Simulation summary

formula, space group, functional, result
triclinic Be2 Cd1 S1 Se3 Te2 Zn3, "P1, #1", HSE06 hybrid DFT, unit cell volume 276.3 Å³; number of formula units Z 1; volume per atom 23.03 Å³
orthorhombic Ag2 Cd1 S1 Se3 Sn1, "Amm2, #38", r2SCAN meta-GGA, unit cell volume 872.5 Å³; number of atoms in the cell 32; volume per atom 27.27 Å³
hexagonal Au2 Ga2 Gd1 Zr1, "P-6m2, #187", r2SCAN meta-GGA, unit cell volume 118.9 Å³; number of formula units Z 1
orthorhombic Ag1 Br3 Cs1, "Cmc2_1, #36", r2SCAN meta-GGA, unit cell volume 1330 Å³; number of formula units Z 8
tetragonal H2 Mn2 Pd1, "I4/mmm, #139", r2SCAN meta-GGA, unit cell volume (Z = 2) 95.50 Å³
tetragonal Ag5 Ba2 Sn3, "P4mm, #99", r2SCAN+rVV10, unit cell volume 261.8 Å³; number of formula units Z 1; volume per atom 26.18 Å³
Co3CSn, R-3m, r2SCAN meta-GGA, "unit cell volume (hexagonal axes, 15 atoms) 168.3 Å³; volume per atom 11.22 Å³"
CdMgZnO3, Cmc21, MACE-MPA-0 (machine-learned potential), unit cell volume 326.5 Å³; number of formula units Z 4
monoclinic Ag1 Sb1 Sn3 Te5, "Cm, #8", r2SCAN+rVV10, unit cell volume 604.0 Å³; number of atoms in the cell 20
CsAgPbF6, P312, SevenNet-l3i5 (machine-learned potential), unit cell volume (Z = 1) 213.8 Å³
trigonal Cr1 Li1 O4 Rb1, "P31c, #159", r2SCAN+U, unit cell volume 229.0 Å³; number of atoms in the cell 14; volume per atom 16.36 Å³
trigonal Nd1 Sb5 Sn3, "P3m1, #156", GGA-PBEsol, unit cell volume (9 atoms) 268.2 Å³; volume per atom 29.80 Å³